When ordered PbTe0.5S0.5 (space group #69) is calculated with DFT-r2SCAN, the unit-cell volume is 933.0 Å³ and the number of atoms in the cell is 32.

When RbCeTe2 (space group #166) is calculated with PET-OMat-S (machine-learned potential), the cell volume V (hexagonal axes) is 493.1 Å³, the number of formula units Z is 3 and the volume per atom is 41.09 Å³.